Simulation summary

When HgV3 in No. 223 is calculated with SevenNet-0 (machine-learned potential), the softest optical mode frequency at q = 0 (negative if unstable) is 54.11 cm⁻¹.
When AlAsInP in No. 25 (uniaxial ε_[001] = +1.5%, ε⊥ = 0) is calculated with HSE06, the softest optical mode frequency at q = 0 (negative if unstable) is 52.72 cm⁻¹.
We ran HSE06 on MnW3 in No. 225 and found that its softest optical mode frequency at q = 0 (negative if unstable) is 150.3 cm⁻¹.
When InPSSn in No. 160 is calculated with PET-OMat-S (machine-learned potential), the softest optical mode frequency at q = 0 (negative if unstable) is 59.03 cm⁻¹.
We ran r²SCAN on TaVGa2 in Amm2 and found that its softest optical mode frequency at q = 0 (negative if unstable) is 67.13 cm⁻¹.
When BaZnO2 in P3121 is calculated with rigid-ion Morse (force field), the softest optical mode frequency at q = 0 (negative if unstable) is 87.50 cm⁻¹.
When Cu2Ga3La in No. 191 (biaxially strained by +1.6% in the (10-10) plane) is calculated with r²SCAN, the softest optical mode frequency at q = 0 (negative if unstable) is 84.85 cm⁻¹.
We ran r²SCAN on BiGa3InP3 in No. 160 and found that its softest optical mode frequency at q = 0 (negative if unstable) is 34.21 cm⁻¹.
When Zr2PtAl3 in P3m1 is calculated with PBEsol, the softest optical mode frequency at q = 0 (negative if unstable) is 16.46 cm⁻¹.
We ran PBEsol on Al7As4Sb3 in No. 160 and found that its softest optical mode frequency at q = 0 (negative if unstable) is 32.35 cm⁻¹.
We ran HSE06 on BaNiSn3 in No. 107 and found that its softest optical mode frequency at q = 0 (negative if unstable) is 75.52 cm⁻¹.
When BiSbAlS4Br in Cm (-2.4% biaxial strain in the (001) plane, other dimensions held) is calculated with r2SCAN+D3(BJ), the softest optical mode frequency at q = 0 (negative if unstable) is 57.49 cm⁻¹.
We ran PET-OMat-S (machine-learned potential) on Au2HgSiS2Se2 in C2 and found that its softest optical mode frequency at q = 0 (negative if unstable) is 29.68 cm⁻¹.
We ran PET-MAD-S 1.6 (machine-learned potential) on BiF6HgRb in No. 149 and found that its softest optical mode frequency at q = 0 (negative if unstable) is -47.79 cm⁻¹.
When Mo3S3Se2Te in No. 8 is calculated with GFN1-xTB (tight binding) (remark: doubtful: it relaxed to a cell whose proportions differ from the given one's by over 8%), the softest optical mode frequency at q = 0 (negative if unstable) is 81.58 cm⁻¹.
When Rb2Te5 in No. 12 is calculated with PBEsol, the softest optical mode frequency at q = 0 (negative if unstable) is 42.37 cm⁻¹.
We ran SevenNet-0 (machine-learned potential) on ReRh2 in Cmcm (+2% biaxial strain in the (010) plane, other dimensions held) and found that its softest optical mode frequency at q = 0 (negative if unstable) is 33.83 cm⁻¹.
We ran PBEsol on RhSnZn in No. 216 and found that its softest optical mode frequency at q = 0 (negative if unstable) is 152.2 cm⁻¹, its electron-phonon coupling constant λ is 0.543 and its mean free path of electrons at room temperature is 7.482 nm.
We ran MACE-MPA-0+D3(BJ) (machine-learned potential) on AsBaIrO6 in No. 149 and found that its softest optical mode frequency at q = 0 (negative if unstable) is 84.54 cm⁻¹.
When AlHf4 in No. 87 is calculated with HSE06, the softest optical mode frequency at q = 0 (negative if unstable) is 73.20 cm⁻¹.
When Pd2RhSc in No. 123 is calculated with LDA, the softest optical mode frequency at q = 0 (negative if unstable) is 146.0 cm⁻¹.
When Zr4GeSi in I422 (-3% biaxial strain in the (100) plane) is calculated with r²SCAN, the softest optical mode frequency at q = 0 (negative if unstable) is 137.4 cm⁻¹.
We ran PET-MAD-S 1.6 (machine-learned potential) on AlBIn2Sb4 in No. 6 and found that its softest optical mode frequency at q = 0 (negative if unstable) is 29.74 cm⁻¹.
When Pd5Pt in No. 189 is calculated with r²SCAN, the softest optical mode frequency at q = 0 (negative if unstable) is 56.13 cm⁻¹.